| Compound | Symmetry | Method | Result |
|---|---|---|---|
| In1 Pt4 Sc3 | R3̄m, no. 166 | DFT (r2SCAN) | average partial charge on scandium by Bader partitioning 1.69 e; average partial charge on platinum by Bader partitioning -1.42 e; average partial charge on indium by Bader partitioning 0.60 e |
| Pd1 Pt2 Sc3 | P3̄m1, no. 164 | DFT (r2SCAN) | mean Bader basin volume V_Bader of Sc 10.3 Å3; mean Bader basin volume V_Bader of Pd 22.4 Å3; mean Bader basin volume V_Bader of Pt 26.6 Å3 |